Calculated properties

We ran r2SCAN meta-GGA on monoclinic SrY<sub>2</sub>F<sub>8</sub> (C2/m, #12) and found that its bulk modulus K is 90 GPa.
When a Mg<sub>2</sub>Nb<sub>2</sub>O<sub>7</sub>/GaAs stack is calculated with dielectric-dependent PBE0 (remark: a learned potential made the glass; this method failed its lab check), the calculated electronic band gap of the insulating layer is 5.681 eV.
We ran DFT (PBEsol) on tetragonal La<sub>2</sub>Ir<sub>4</sub>GaSn<sub>3</sub> (P-4m2, #115) and found that its bulk modulus K is 141 GPa.
We ran PET-OMat-S (machine-learned potential) on KTlZn2P2 (P-3m1) and found that its bulk modulus K is 37 GPa.
When rhombohedral RuCuBi<sub>2</sub>O<sub>6</sub> (R3, #146) is calculated with DFT (PBEsol) (remark: not the ground state), the wavenumber of the lowest-lying optical phonon at the Brillouin zone centre (negative if imaginary) is 82.78 cm^-1.
When tetragonal Ru<sub>2</sub>NbIn (P4/mmm, #123) is calculated with r2SCAN+rVV10, the enthalpy of formation is -0.33 eV per atom.
We ran r2SCAN+rVV10 on tetragonal Li<sub>2</sub>InAlTe<sub>4</sub> (I-4, #82) and found that its cell volume per atom is 31.1 Å3/atom.
We ran r2SCAN meta-GGA on monoclinic Sc<sub>2</sub>CoGe<sub>2</sub> (C2/m, #12) and found that its elastic tensor component C<sub>44</sub> is 60.9 GPa, its elastic tensor component C<sub>55</sub> is 67.5 GPa, its elastic tensor component C<sub>66</sub> is 76.5 GPa, its elastic tensor component C<sub>15</sub> is 3.9 GPa, its elastic tensor component C<sub>25</sub> is 5.5 GPa and its elastic tensor component C<sub>35</sub> is 8.2 GPa.
When face-centered tetragonal indium (-1% uniaxial strain along [001]) is calculated with BLYP (remark: doubtful), the strain energy E<sub>s</sub> is 0.079 meV atom⁻¹ and the uniaxial stress (tension positive) is -0.038 GPa.
We ran r2SCAN+rVV10 on monoclinic Ag<sub>2</sub>Al<sub>2</sub>SSe<sub>3</sub> (C2, #5) and found that its calculated energy band gap is 2.00 eV.
When monoclinic CsCuCl<sub>3</sub> (cesium trichlorocuprate(II)) (C2/m, #12) is calculated with r2SCAN+rVV10, the electron effective mass m* parallel to the reciprocal axis a* is 2.1 m0, the conduction-band effective mass along b is 4.9 m0 and the c-axis electron effective mass is 31 m0.
We ran r2SCAN meta-GGA on Ba7Ru2O12 (P21212) and found that its ρ is 6.12 g cm⁻³, its energy above the convex hull of competing phases is 77 meV atom⁻¹ and its cohesive energy is 5.26 eV per atom.
We ran r2SCAN+U on TiVO4 (Cm) (remark: without LO-TO splitting) and found that its highest Γ-point phonon frequency is 698 cm^-1.
When Ga2AlP2As (I4/mmm) is calculated with PBEsol+D3(BJ), the electronic DOS in a window of about ±0.2 eV centered on the Fermi energy is 0.474 states/eV per atom.
When YAgIn6 (Cmmm) is calculated with r2SCAN meta-GGA, the mean Bader basin volume V<sub>Bader</sub> of Y is 17.7 Å^3, the mean Bader basin volume V<sub>Bader</sub> of Ag is 23.2 Å^3 and the mean Bader basin volume V<sub>Bader</sub> of In is 26.0 Å^3.
We ran TASK on orthorhombic Y<sub>2</sub>ScInN<sub>4</sub> (Cmmm, #65) and found that its effective mass of electrons is 0.34 m0.
When cubic ScMgIrZn (F-43m, #216) is calculated with r2SCAN meta-GGA, the elastic tensor component C<sub>11</sub> is 147 GPa, the elastic tensor component C<sub>12</sub> is 102 GPa and the elastic tensor component C<sub>44</sub> is 71.6 GPa.
We ran r2SCAN meta-GGA on trigonal Fe<sub>2</sub>ScIrO<sub>6</sub> (P-3m1, #164) and found that its G is 76 GPa and its Young's modulus is 202 GPa.
When trigonal RhNpRuO<sub>6</sub> (P-31c, #163) is calculated with r2SCAN+U, the energy above the ground-state hull is 148 meV atom⁻¹ and the ρ is 8.67 g cm⁻³.
When cubic EuCrAmZrO<sub>6</sub> (F-43m, #216) is calculated with HSE06 hybrid DFT, the calculated band gap in one spin channel is 5.12 eV.
When orthorhombic BaZr<sub>5</sub>N<sub>7</sub> (Cmcm, #63) is calculated with r2SCAN meta-GGA, the abs. cross section per particle volume (small sphere in water, 400–700 nm) is 3.6 μm²/μm³ and the abs. cross section per particle volume (small sphere in water, 700–1350 nm) is 11 μm²/μm³.
We ran r2SCAN+rVV10 shifted to the HSE06 gap on K2TlI3 (Immm) and found that its refractive index n along [100] at λ = 589 nm is 2.00, its n<sub>b</sub>(589 nm) is 2.06 and its index of refraction for c-polarized light (589 nm) is 2.00.
We ran r2SCAN meta-GGA on orthorhombic Zr<sub>5</sub>Rh<sub>2</sub>Al<sub>4</sub> (Pbam, #55) and found that its mean net atomic charge of Zr from Bader analysis is 1.20 e, its mean net atomic charge of Rh from Bader analysis is -2.28 e and its mean net atomic charge of Al from Bader analysis is -0.37 e.
We ran r2SCAN meta-GGA on the (10-10) surface plane of hexagonal Zr<sub>5</sub>Pb<sub>3</sub>Si (P6<sub>3</sub>/mcm, #193) and found that its surface energy γ is 1.29 J/m².